F6Ge2Ni [P-3] by LDA => unit cell volume (Z = 1) 110.0 Å³
BrInSe [P63mc] by rev-vdW-DF2 => unit-cell volume 171.4 Å³, number of formula units Z 2
Cd6S2Se5Zn [R3m] by PBE0 => volume of the unit cell (hexagonal axes) 1136 Å³, number of atoms in the cell 42, volume per atom 27.04 Å³
wurtzite GaN [P63mc] by PET-MAD-S 1.6+D3(BJ) (machine-learned potential) => unit cell volume (4 atoms) 45.07 Å³, volume per atom 11.27 Å³